Formula; Space group; Theory; Result
RaCu2O3; I41/amd; r2SCAN+U; magnetic moment 0.00 μB per formula unit
Cr3Al2Ge4; Fdd2; r2SCAN; total spin moment 0.00 μB per formula unit
ZrNi8Zn3; P3m1; r2SCAN; total spin moment 1.90 μB/formula unit
CaLaYPo4; Cm; r2SCAN+rVV10; net magnetic moment 0.00 μB/formula unit